First-principles data

RhCoLaP₂ (I4̄m2) by r²SCAN => magnetic moment per atom 0.00 μB/atom
In₃Ni₁₂Fe (P4/mmm) by r²SCAN => magnetic moment per atom 0.51 μB/atom